In3GaN2As2 (P-4m2)
functional: PBEsol
volume of the conventional unit cell (16 atoms): 318.0 Å³

MgScNb3VN6 (P6322, no. 182)
functional: PBEsol
volume of the conventional unit cell (24 atoms): 241.0 Å³
volume per atom: 10.04 Å³

LuRu (Pm-3m, no. 221)
functional: PBEsol
volume of the conventional unit cell (Z = 1): 35.59 Å³

TiPdZnAl (F-43m, no. 216)
functional: PBEsol
volume of the conventional unit cell: 234.0 Å³
number of formula units Z: 4
volume per atom: 14.62 Å³

Ca2SnS4 (Fd-3m, no. 227)
functional: r²SCAN+rVV10
volume of the conventional unit cell: 1396 Å³
number of formula units Z: 8
volume per atom: 24.93 Å³

TiRh3 (R-3m, no. 166)
functional: PBEsol
volume of the conventional unit cell (hexagonal axes, 12 atoms): 164.6 Å³

cubic SrSnO3 (Pm-3m, no. 221)
functional: r²SCAN+D3(BJ)
volume of the conventional unit cell: 66.55 Å³
number of formula units Z: 1

La2Pd4Ge3Si (P-4m2, no. 115)
functional: r2SCAN
volume of the conventional unit cell: 192.0 Å³
number of atoms in the cell: 10

Cs3Cu2I5 (Pnma)
functional: r²SCAN+D4
volume of the conventional unit cell (40 atoms): 1702 Å³
volume per atom: 42.54 Å³

HfTiNbN3 (I4mm, no. 107)
functional: PBEsol
volume of the conventional unit cell: 126.3 Å³
number of formula units Z: 2

ZrS3 (P21/m, no. 11)
functional: PET-MAD-S 1.6+D3(BJ) (machine-learned potential)
volume of the conventional unit cell: 166.7 Å³
number of atoms in the cell: 8
volume per atom: 20.84 Å³

BaGa4Se7 (Pc, no. 7)
functional: BEEF-vdW
volume of the conventional unit cell (24 atoms): 681.1 Å³

HfTi2NiSi4 (Pm, no. 6)
functional: r2SCAN
volume of the conventional unit cell (Z = 1): 121.5 Å³

Al2NP (R3m, no. 160)
functional: LDA
volume of the conventional unit cell (hexagonal axes, 12 atoms): 175.9 Å³

BaAl2 (P4/nmm)
functional: PBE
volume of the conventional unit cell: 178.8 Å³
number of atoms in the cell: 6

Bi2Te3 (R-3m)
functional: GFN1-xTB (tight binding)
volume of the conventional unit cell (hexagonal axes): 454.3 Å³
number of atoms in the cell: 15
volume per atom: 30.29 Å³

ScTiCu4Zn2 (P4/mmm, no. 123)
functional: r2SCAN
volume of the conventional unit cell: 109.8 Å³
number of atoms in the cell: 8
volume per atom: 13.72 Å³

Ca4AgGa (C2/c, no. 15)
functional: r2SCAN
volume of the conventional unit cell (Z = 4): 764.4 Å³

Zn2Cd3S3Se2 (R3m, no. 160)
functional: HSE06
volume of the conventional unit cell (hexagonal axes): 736.2 Å³
number of atoms in the cell: 30
volume per atom: 24.54 Å³

Ba2BiF2 (I4/mmm)
functional: r2SCAN
volume of the conventional unit cell: 281.7 Å³
number of formula units Z: 2

AlYSn2 (I4/mmm, no. 139)
functional: r²SCAN+D3(BJ)+SOC
volume of the conventional unit cell: 184.8 Å³
number of atoms in the cell: 8
volume per atom: 23.10 Å³

Ti4AuTl3 (P4/mmm)
functional: SevenNet-l3i5 (machine-learned potential)
remark: doubtful: it relaxed to a cell whose proportions differ from the given one's by over 8%
volume of the conventional unit cell: 157.2 Å³
number of formula units Z: 1

Er2CBi (P63/mmc, no. 194)
functional: r2SCAN
volume of the conventional unit cell (8 atoms): 174.8 Å³
volume per atom: 21.85 Å³

Au4InSb (R3, no. 146)
functional: PBEsol
volume of the conventional unit cell (hexagonal axes): 354.5 Å³
number of atoms in the cell: 18

Be5PdTe6 (P42/mmc)
functional: r2SCAN
volume of the conventional unit cell: 559.4 Å³
number of formula units Z: 2

MgCd2O3 (P3m1)
functional: OFR2
volume of the conventional unit cell: 177.4 Å³
number of atoms in the cell: 12

Ga2SiSe (I-42d)
functional: HSE06
volume of the conventional unit cell: 373.8 Å³
number of formula units Z: 4
volume per atom: 23.36 Å³

PbBiO2F (P4/nmm, no. 129)
functional: r²SCAN+rVV10
volume of the conventional unit cell: 169.4 Å³
number of formula units Z: 2

Ca3CdTe4 (P-43m, no. 215)
functional: r²SCAN+rVV10
volume of the conventional unit cell (8 atoms): 330.9 Å³

AgGeSbO5 (Pna21)
functional: r2SCAN
volume of the conventional unit cell (64 atoms): 902.4 Å³

Tl12O5Se (C2/m, no. 12)
functional: r²SCAN+rVV10
volume of the conventional unit cell: 868.0 Å³
number of formula units Z: 2
volume per atom: 24.11 Å³

NbMo (P4/nmm)
functional: PBEsol
volume of the conventional unit cell: 130.3 Å³
number of formula units Z: 4